First-principles data

Li3NpV2Se6 (space group P-1) by r2SCAN → magnetic moment per atom 0.67 μ_B/atom